Simulation summary

Q: What does r²SCAN give for Mg$_{14}$ZnAlO$_{16}$ [Pmmm, no. 47]?
A: The Zn 3d orbital occupancy per atom is 10, the occupied Zn 3d band centre relative to E$_F$ is -9.21 eV, the Al 3p orbital occupancy per atom is 0.7, the occupied Al 3p band centre relative to E$_F$ is -9.35 eV, the O 2p orbital occupancy per atom is 5.5 and the occupied O 2p band centre relative to E$_F$ is -7.53 eV.

Q: What does r²SCAN give for rhombohedral BiAlO$_3$?
A: The largest longitudinal component of the piezoelectric stress tensor in any direction is 5.97 C m⁻², the maximum longitudinal piezoelectric coefficient d$_{33}$* is 70.1 pC/N, the maximum shear piezoelectric response d$_{shear}$ is 138 pC/N, the absolute value of the hydrostatic piezoelectric charge coefficient is 26.8 pC/N, the maximum longitudinal piezoelectric voltage coefficient is 84.9 mV m/N and the max. thickness-mode k² is 35.6 %.

Q: What does r²SCAN give for MgAg$_3$Au$_2$ [Cmmm, no. 65]?
A: The Fermi-level density of states g(E$_F$) in the presence of SOC is 0.27 per eV per atom.

Q: What does r²SCAN give for Ta$_4$C$_2$N [R-3m, no. 166]?
A: The 5d-projected local density of states at the Fermi level per eV per tantalum atom is 0.41, the 2p-projected local density of states at the Fermi level per eV per carbon atom is 0.067 and the 2p-projected local density of states at the Fermi level per eV per nitrogen atom is 0.12.

Task: estimate the HSE result for ordered MgTe$_{0.75}$S$_{0.25}$ [Pmn2$_1$, no. 31].
Answer: theoretical minimum direct energy gap 3.35 eV, theoretical fundamental gap including spin–orbit effects 3.13 eV and theoretical lowest direct bandgap including spin-orbit interaction 3.13 eV

Q: What does r2SCAN with HSE06 band edges give for Fe$_{\mathrm{Na}}$ in NaPbB$_5$O$_9$ [P2$_1$/c, no. 14]?
A: The (2+/+) CTL above the VBM is 1.58 eV, the (2+/+) CTL below the CBM is 4.36 eV, the (+/0) CTL above the VBM is 3.96 eV, the (+/0) CTL below the CBM is 1.99 eV, the (0/2-) CTL above the VBM is 5.14 eV and the (0/2-) CTL below the CBM is 0.81 eV.

Task: estimate the GGA-PBEsol result for neutral V$_{\mathrm{Ga}}$ in Ti$_3$Ga [Pm-3n, no. 223] (Ga-rich limit, 32-atom supercell).
Answer: ΔE$_f$ 3.9 eV

Q: What does GGA-PBEsol give for FePdNi [I4mm, no. 107]?
A: The lattice parameter along the a axis is 2.626 Å, the cell length c is 10.64 Å, the theoretical density is 10.00 g/cm³ and the average nearest-neighbour interatomic distance is 2.507 Å.

Q: What does r2SCAN+U+rVV10 give for Mn3PtO8 [R-3m]?
A: The electron mass m* in the basal (ab) plane is 1.5 m_0 and the electron effective mass m$_e$* along the c direction is 1.4 m_0.

Q: What does r2SCAN+rVV10 give for an Al(001)/matlockite-type LaOBr(001) stack (remark: this method failed a lab check: a work of adhesion's change between two substrates)?
A: The work of separation is 0.24 J/m^2, the work of adhesion (lesser of the work of separation and twice the metal surface energy) is 0.24 J/m^2 and the contact angle θ is 143 degrees.

Q: What does r2SCAN+rVV10 give for GaSiAsSe [P3m1, no. 156] (absolute temperature 300 K)?
A: The cubic force at classical thermal amplitudes (% of harmonic) is 16, the percent 4-phonon contribution to τ⁻¹ of heat-carrying phonons is 8 and the percentage contribution of tunneling to thermal conductivity is 0.00.

Task: estimate the GGA-PBEsol result for AgZnGaSe3 [Cm].
Answer: formation energy from the elements -0.5 eV per atom

Q: What does HSE give for NaLi2Zr3Rh3Sn3 [Imm2]?
A: The lowest zone-centre optic mode frequency (negative when imaginary) is 102.4 cm-1.

Q: What does r2SCAN+rVV10 with HSE06 band edges give for the cubic ScN(100)/cubic SrSe(100) heterojunction?
A: The valence band offset E$_v$(ScN) − E$_v$(SrSe) is 0.694 eV and the conduction band offset E$_c$(ScN) − E$_c$(SrSe) is -1.32 eV.

Q: What does r²SCAN give for LaPt$_2$Ge [Pnma, no. 62]?
A: The ρλ along the worst axis is 59.6 ×10⁻¹⁶ Ω m².

Task: estimate the r2SCAN+rVV10 result for La$_3$CI$_5$ [P-1, no. 2].
Answer: effective mass of electrons 1.50 m_0